Computed values

## LaB6 (lanthanum hexaboride) (No. 221)
optB86b-vdW results
volume of the conventional unit cell (Z = 1): 71.40 Å³
volume per atom: 10.20 Å³

## WRe2C (P3m1)
r2SCAN results
volume of the conventional unit cell (4 atoms): 50.64 Å³
volume per atom: 12.66 Å³

## Cs2PdF6 (Fm-3m)
PBEsol results
conventional cell volume: 719.1 Å³
number of formula units Z: 4

## ordered InP0.5Sb0.5 (No. 12)
SOGGA11 results
conventional cell volume: 197.8 Å³
number of atoms in the cell: 8
volume per atom: 24.72 Å³

## Si15C16P (I-43m)
r2SCAN results
unit cell volume (64 atoms): 656.0 Å³
volume per atom: 10.25 Å³

## BLa3N2O3 (No. 62)
r2SCAN results
volume of the unit cell (36 atoms): 519.8 Å³

## NaScF4 (sodium tetrafluoroscandate) (No. 125)
r2SCAN results
unit cell volume (Z = 2): 141.8 Å³

## PuNH (F-43m)
r2SCAN results
volume of the unit cell: 151.2 Å³
number of formula units Z: 4

## Co3GeSi2Ti3 (No. 174)
PBE results
unit cell volume: 119.2 Å³
number of atoms in the cell: 9

## CrOF (Pmmn)
r2SCAN+U+rVV10 results
unit cell volume (6 atoms): 64.26 Å³
volume per atom: 10.71 Å³

## MoNbW8 (No. 2)
optB86b-vdW results
unit cell volume: 159.7 Å³
number of atoms in the cell: 10

## Cu2SnTe3 (No. 44)
r2SCAN results
volume of the conventional unit cell (Z = 2): 347.2 Å³

## Ge4Rh (No. 152)
PET-OMat-S (machine-learned potential) results
unit cell volume: 269.5 Å³
number of formula units Z: 3

## BeSeTeZn (No. 26)
r2SCAN results
unit cell volume: 180.8 Å³
number of atoms in the cell: 8

## S5Se5W3 (No. 1)
r2SCAN+rVV10 results
cell volume V (78 atoms): 1711 Å³
volume per atom: 21.93 Å³

## Zr6Re6AlSi5 (P-62m)
r2SCAN results
unit cell volume (18 atoms): 291.4 Å³
volume per atom: 16.19 Å³